First-principles data

Task: estimate the r2SCAN result for wurtzite-derived Mg2PN3.
Answer: electron effective mass m_n* (density of states) 0.40 mₑ, CB effective density of states at room temperature 6.3e+18 per cm³, energy separation between the two lowest conduction bands 0.80 eV, hole effective mass m_p* 1.3 mₑ, hole density-of-states effective mass 2.4 mₑ and N_V (300 K) 9.1e+19 per cm³

Task: estimate the r2SCAN+rVV10 result for Sr2AlGeAs (P2_1/m).
Answer: electron effective mass m_n* (density of states) 1.6 mₑ, CB effective density of states at room temperature 5.1e+19 per cm³, energy separation between the two lowest conduction bands 0.00 eV, hole effective mass m_p* 0.25 mₑ, hole density-of-states effective mass 0.46 mₑ and N_V (300 K) 7.9e+18 per cm³